Calculated properties

1. EuMgPb2 (P4/mmm): r²SCAN volume of the unit cell (4 atoms) 111.9 Å³
2. Pd3Co3Pt2Ni2 (P4mm): PBEsol unit-cell volume (10 atoms) 127.6 Å³
3. InPtNiMg (P4/mmm): SevenNet-0 (machine-learned potential) volume of the unit cell (16 atoms) 252.2 Å³
4. AgRb$_2$I (R-3m): r2SCAN+rVV10 cell volume V (hexagonal axes, Z = 3) 567.0 Å³, volume per atom 47.25 Å³
5. Gd$_2$CuSe$_4$O$_{12}$ (P2$_1$/c): r2SCAN+U cell volume V (Z = 2) 559.4 Å³, volume per atom 14.72 Å³
6. SiC (P-6m2): SevenNet-0 (machine-learned potential) cell volume V (Z = 1) 16.06 Å³
7. Y2C electride (R-3m): r2SCAN+D4 volume of the conventional unit cell (hexagonal axes) 206.9 Å³, number of formula units Z 3
8. tetradymite-type Sb2Te2Se (R-3m): r2SCAN+D4 volume of the unit cell (hexagonal axes) 469.5 Å³, number of atoms in the cell 15
9. Au$_3$AgBr$_3$I (Cm): PET-OMat-S (machine-learned potential) unit-cell volume 626.2 Å³, number of atoms in the cell 16
10. Ir$_8$Ru$_3$ (C2/m): PBEsol cell volume 304.5 Å³, number of formula units Z 2, volume per atom 13.84 Å³
11. Mg$_2$V$_3$HfC$_2$ (P3m1): r²SCAN volume of the unit cell (8 atoms) 116.3 Å³, volume per atom 14.54 Å³
12. RuCrTa$_2$ (P4/mmm): PBEsol unit cell volume 59.47 Å³, number of formula units Z 1, volume per atom 14.87 Å³
13. Fe2VSn (Fm-3m): r²SCAN unit cell volume 220.2 Å³, number of atoms in the cell 16, volume per atom 13.76 Å³
14. ScHf4C3N2 (R-3m): r²SCAN volume of the unit cell (hexagonal axes) 363.3 Å³, number of formula units Z 3, volume per atom 12.11 Å³
15. MnTbSi (P4/nmm): r²SCAN unit cell volume (6 atoms) 116.5 Å³, volume per atom 19.41 Å³
16. TiC (titanium(IV) carbide) (P-6m2): r²SCAN volume of the unit cell (Z = 1) 21.50 Å³, volume per atom 10.75 Å³